Calculated properties

1T-NbS2 (P-3m1) by PBEsol+DMFT => Sommerfeld constant 5.355 mJ/(mol K²) [experiment: NbS2 (2H, P63/mmc): Sommerfeld coefficient = 18 mJ/(mol K²) (approximate value)]
Ca8ZnGa2 (C2/m) by r²SCAN => energy above the convex hull 9 meV per atom, energy of cohesion 2.44 eV per atom, DOS at E_F 0.36 per eV per atom, unrenormalized Sommerfeld coefficient γ_0 9.2 mJ/(mol K²), calculated density 2.55 g/cm^3
rhombohedral RuTi (R3̄m) by r²SCAN => direction-averaged CLTE at 300 K 6.106 10⁻⁶/K, mean Gruneisen parameter ⟨γ⟩ (300 K) 1.616, C_P(T = 300 K) 46.00 J/(mol K), entropy S at T = 298.15 K 51.78 J/(mol K)
tetragonal LaRu₂Sb₂ (P4/nmm) by r²SCAN => energy above the convex hull 93 meV per atom, energy of cohesion 4.93 eV per atom, DOS at E_F 0.60 per eV per atom, unrenormalized Sommerfeld coefficient γ_0 7.05 mJ/(mol K²), calculated density 8.97 g/cm^3, formation energy per atom including spin-orbit coupling -0.603 eV per atom
non-crystalline Zr₇₄Ir₂₆ (at.%) by r²SCAN (remark: a learned potential made the glass) => lattice vibrational entropy at 300 K 4.86 k_B per atom, zero-point vibrational energy (ZPVE) 23.8 meV per atom
tetragonal Al₂CuRu (P4/mmm) by r²SCAN => energy above the convex hull 35 meV per atom, energy of cohesion 4.90 eV per atom, DOS at E_F 0.35 per eV per atom, unrenormalized Sommerfeld coefficient γ_0 3.28 mJ/(mol K²), calculated density 6.97 g/cm^3
Sc3GeN (Cmcm) by r²SCAN => energy above the convex hull 69 meV per atom, energy of cohesion 5.45 eV per atom, DOS at E_F 0.62 per eV per atom, unrenormalized Sommerfeld coefficient γ_0 7.30 mJ/(mol K²), calculated density 4.40 g/cm^3
MgCl2·2H2O (C2/m) by r2SCAN+rVV10 => 50 K vibrational entropy 14.4 J/(mol K), 100 K vibrational entropy 48.6 J/(mol K), 200 K vibrational entropy 116.1 J/(mol K), 298 K vibrational entropy 169.2 J/(mol K), 600 K vibrational entropy 279.9 J/(mol K), 1000 K vibrational entropy 371.7 J/(mol K) [experiment: standard entropy = 43 cal/(mol K) for MgCl2(H2O)2 (298 K)]